Task: estimate the r²SCAN result for double hexagonal close-packed FeH.
Answer: interband part of Im ε(ω) at a photon energy of 0.5 eV 28, interband part of Im ε(ω) at a photon energy of 0.75 eV 27, interband part of Im ε(ω) at a photon energy of 1 eV 23, interband part of Im ε(ω) at a photon energy of 1.25 eV 22, interband part of Im ε(ω) at a photon energy of 1.5 eV 21 and interband part of Im ε(ω) at a photon energy of 2 eV 17

Task: estimate the r²SCAN result for Ti2ZnN in R-3m.
Answer: interband part of Im ε(ω) at a photon energy of 3 eV 14 and interband part of Im ε(ω) at a photon energy of 5 eV 8.7

Task: estimate the r2SCAN+rVV10 result for monoclinic NaI2 in C2/c, #15.
Answer: interband part of Im ε(ω) at a photon energy of 3 eV 0.13 and interband part of Im ε(ω) at a photon energy of 5 eV 0.03

Task: estimate the r²SCAN result for monoclinic Y6GeP2S3 in C2/m, #12.
Answer: interband part of Im ε(ω) at a photon energy of 0.5 eV 3.7, interband part of Im ε(ω) at a photon energy of 0.75 eV 1.8, interband part of Im ε(ω) at a photon energy of 1 eV 2.1, interband part of Im ε(ω) at a photon energy of 1.25 eV 2.2, interband part of Im ε(ω) at a photon energy of 1.5 eV 3.0 and interband part of Im ε(ω) at a photon energy of 2 eV 5.8